DFT-PBEsol gives W (Im-3m) (+0.5% uniaxial strain along [111]) a room-temperature resistivity of 5 μΩ cm. In the lab, unstrained W (body-centered cubic, Im-3m) shows a resistivity of 5.5 μΩ cm.
DFT-PBEsol predicts that Sc3NbO (Pm-3m) has a room-temperature resistivity of 56 μΩ cm.
DFT-PBEsol gives tetragonal MoRuSi (I4mm, tetragonal) a room-temperature resistivity of 33 μΩ cm.
DFT (r2SCAN) gives Ti2PtN (Cmcm) a room-temperature resistivity of 30 μΩ cm.